DFT results

[PET-MAD-S 1.6 (machine-learned potential)] Ti2InN (R3m): unit cell volume (hexagonal axes, 12 atoms) = 172.9 Å³, volume per atom = 14.41 Å³
[HSE06] IrSn8Zn3 (Pm-3m): unit cell volume = 289.9 Å³, number of formula units Z = 1, volume per atom = 24.16 Å³
[r²SCAN] CsSc2SnTe2 (P-3m1): unit cell volume = 192.2 Å³, number of formula units Z = 1
[PBE] AgOSY (I-4m2): unit cell volume (Z = 4) = 293.5 Å³, volume per atom = 18.34 Å³
[PET-OMAD-S (machine-learned potential)] N2ScTi (P4/mmm): unit cell volume = 40.47 Å³, number of formula units Z = 1
[r²SCAN+rVV10] Al4As6Cl2Mg3S8 (P-3m1): unit cell volume = 513.4 Å³, number of atoms in the cell = 23
[PBEsol] Hf2Mn3Ta (P-3m1): unit cell volume (Z = 1) = 87.96 Å³, volume per atom = 14.66 Å³
[PET-MAD-S 1.6+D3(BJ) (machine-learned potential)] indium(III) phosphide (InP): unit cell volume = 202.9 Å³, number of atoms in the cell = 8
[SOGGA11] CoNi5 (P2/m): unit cell volume (6 atoms) = 70.50 Å³
[r²SCAN] Au2O5Pt (P-1): unit cell volume = 200.5 Å³, number of formula units Z = 2
[MACE-MPA-0 (machine-learned potential)] GeO4Si (C222_1): unit cell volume = 376.1 Å³, number of atoms in the cell = 24
[LDA] AgAlScY (F-43m): unit cell volume = 331.7 Å³, number of formula units Z = 4
[r²SCAN] L12 AlCo3: unit cell volume = 46.04 Å³, number of atoms in the cell = 4
[PBEsol] N26Sc20Zr7 (R3m): unit cell volume (hexagonal axes) = 1833 Å³, number of formula units Z = 3, volume per atom = 11.53 Å³
[PET-OMat-S (machine-learned potential)] SiSn (Pm-3m): unit cell volume (2 atoms) = 43.05 Å³
[r²SCAN+U] Al2GeNiO6 (Pna2_1): unit cell volume (40 atoms) = 378.4 Å³
[r²SCAN] CNb8 (P-1): unit cell volume (72 atoms) = 1207 Å³
[PET-OMat-S (machine-learned potential)] Sc2RuFeO6 (R3): unit cell volume (hexagonal axes, Z = 3) = 339.3 Å³, volume per atom = 11.31 Å³
[PET-OMat-S (machine-learned potential)] CoPtCu5 (Cm): unit cell volume (14 atoms) = 172.9 Å³, volume per atom = 12.35 Å³
[PBEsol] Hg2SeTe (P3m1): unit cell volume (4 atoms) = 124.0 Å³
[r²SCAN] manganese diantimonide (MnSb2) (I4/mcm): unit cell volume (12 atoms) = 264.1 Å³, volume per atom = 22.01 Å³
[r²SCAN] D022 VNi3 (I4/mmm): unit cell volume (Z = 2) = 87.04 Å³
[r²SCAN] AlB2W2 (P4/mbm): unit cell volume = 108.3 Å³, number of atoms in the cell = 10
[r²SCAN] CrIr (P4/mmm): unit cell volume = 27.22 Å³, number of atoms in the cell = 2